Q: What does MACE-MPA-0 (machine-learned potential) give for Ir4MgO8 (R3m)?
A: The cell volume (hexagonal axes, Z = 3) is 494.8 Å³.